Calculated properties

| formula | space group | system | functional | remark | result |
|---|---|---|---|---|---|
| monoclinic Te3Se | C2/m, no. 12 | - | G₀W₀@r2SCAN | - | G0W0 quasiparticle lifetime of electrons 2 eV above the Fermi level 5.8 fs; inelastic mean free path of electrons at 2 eV from one-shot GW 5.4 nm; inelastic mean free path of electrons at 5 eV from one-shot GW 5.1 nm; G0W0 quasiparticle lifetime of holes 2 eV below the Fermi level 5.4 fs; G0W0 hole inelastic mean free path at 2 eV 5.5 nm |
| rhombohedral RbInICl | R3m, no. 160 | - | r2SCAN+rVV10 | - | E above hull 105 meV per atom; atomisation energy per atom 2.86 eV/atom; D_calc 3.88 g cm⁻³; heat of formation with spin-orbit effects included -1.292 eV/atom |
| RbK2OI | P4/mmm | - | r2SCAN+rVV10 | - | E above hull 16 meV per atom; atomisation energy per atom 2.81 eV/atom; D_calc 3.33 g cm⁻³; heat of formation with spin-orbit effects included -1.412 eV/atom |
| RuSi7 | R-3 | (12-32) surface | r2SCAN | - | surface formation energy 1.2 J/m^2 |
| trigonal Mg2Cd3ZnS6 | P3m1, no. 156 | Cd-site Ag (Ag_Cd) (site 1 of 3), 1 of 12 replaced | r2SCAN | - | energy of substitution 2.3 eV |
| monoclinic Ga(SO4)F | C2/c, no. 15 | - | r2SCAN | - | average electron effective mass 0.50 m₀ |
| tetragonal ordered Ba0.5Sr0.5TiO3 | P4mm, no. 99 | - | r2SCAN+rVV10 | doubtful | hole effective mass (harmonic mean over directions) 1.181 m₀ |
| monoclinic Y4SiSeS2 | P2/m, no. 10 | - | r2SCAN | - | Y 4d contribution to N(EF) in states per eV per Y atom 0.52; Si 3p contribution to N(EF) in states per eV per Si atom 0.12; Se 4p contribution to N(EF) in states per eV per Se atom 0.071; S 3p contribution to N(EF) in states per eV per S atom 0.062 |
| trigonal Li2SrTe2 | P-3m1, no. 164 | - | PET-OMat-S (machine-learned potential) | - | frequency of the lowest Γ-point optical mode (negative values denote imaginary frequencies) 70.64 cm⁻¹ |
| BaPt2Ge2 | Cmcm | - | r2SCAN | - | G 25.1 GPa; E 66.6 GPa; Poisson ratio 0.33; D_calc 9.65 g cm⁻³; modulus of hydrostatic compression 58.6 GPa; universal anisotropic index 5.0 |
| hexagonal Ca3PdAl3Ge2 | P-62m, no. 189 | - | r2SCAN | - | lightness (L*) 79; CIELAB a* (+ red, − green) -8; CIELAB yellow-blue coordinate b* 5; CIE 1976 a,b chroma 9 |
| monoclinic Ca4O3F2 | C2/m, no. 12 | conduction electrons | r2SCAN with spin–orbit coupling | - | S at carrier concentration 1e+18 cm⁻³ and T = 300 K -422 μV/K; S at carrier concentration 1e+19 cm⁻³ and T = 300 K -230 μV/K; S at carrier concentration 1e+20 cm⁻³ and T = 300 K -81 μV/K; S at carrier concentration 1e+21 cm⁻³ and T = 300 K -37 μV/K |
| rhombohedral BaRh2Cd | R-3m, no. 166 | - | r2SCAN | - | E_f -0.2 eV/atom |
| cubic SrPdGe | P2_13, no. 198 | - | r2SCAN | - | interband imaginary permittivity ε″ at 3 eV 9.9; interband imaginary permittivity ε″ at 5 eV 5.2 |
| orthorhombic ordered Cs0.5Li0.5GdO2 | Cmcm, no. 63 | - | r2SCAN | - | energy separation to the next valence band of the same spin 0.00 eV |
| orthorhombic Pb2OClF | Cmme, no. 67 | - | r2SCAN | - | NN Pb–O separation 2.32 angstrom; NN Pb–F separation 2.52 angstrom; NN Pb–Cl separation 3.14 angstrom |